Computed values

Experimentally, ReO2 (Pbcn) has a standard entropy of 47.8 J/(mol K) (orthorhombic, 298 K).
Q: What does r2SCAN meta-GGA give for orthorhombic rhenium dioxide (ReO2)?
A: The vibrational entropy (50 K) is 1.5 J/(mol K), the vibrational entropy (100 K) is 8.4 J/(mol K), the vibrational entropy (200 K) is 27.3 J/(mol K), the vibrational entropy (298 K) is 45.6 J/(mol K), the vibrational entropy (600 K) is 88.2 J/(mol K) and the vibrational entropy (1000 K) is 124.2 J/(mol K).

Q: What does r2SCAN meta-GGA give for Ag2CdSiSe2S2 in Fmm2?
A: The vibrational entropy (50 K) is 64.0 J/(mol K), the vibrational entropy (100 K) is 134.4 J/(mol K), the vibrational entropy (200 K) is 237.6 J/(mol K), the vibrational entropy (298 K) is 308.0 J/(mol K), the vibrational entropy (600 K) is 440.8 J/(mol K) and the vibrational entropy (1000 K) is 541.6 J/(mol K).

Task: estimate the r2SCAN+rVV10 result for CsPdTe in C2/m.
Answer: vibrational entropy (50 K) 38.7 J/(mol K), vibrational entropy (100 K) 77.4 J/(mol K), vibrational entropy (200 K) 124.5 J/(mol K), vibrational entropy (298 K) 153.3 J/(mol K), vibrational entropy (600 K) 205.2 J/(mol K) and vibrational entropy (1000 K) 243.3 J/(mol K)

Task: estimate the r2SCAN+U result for Na2Mn3Cl8 in R-3m.
Answer: vibrational entropy (50 K) 49 J/(mol K), vibrational entropy (100 K) 160 J/(mol K), vibrational entropy (200 K) 338 J/(mol K), vibrational entropy (298 K) 458 J/(mol K), vibrational entropy (600 K) 679 J/(mol K) and vibrational entropy (1000 K) 842 J/(mol K)